First-principles data

trigonal Pd2CuAl3(11-20) slab (P-3m1, No. 164), 6.4 Å thick film; DFT (PBEsol); work function φ: 4.8 eV
tetragonal FePt5(101) slab (P4/mmm, No. 123), 8.0 Å thick film; DFT (PBEsol); work function φ: 5.4 eV
orthorhombic LiY6Ni2(110) slab (Immm, No. 71), spin polarisation off; DFT (PBEsol); work function φ: 3.0 eV
tetragonal Zr4AgZn(110) slab (P4/mmm, No. 123), 6.9 Å thick film; hybrid DFT (HSE06); work function φ: 4.0 eV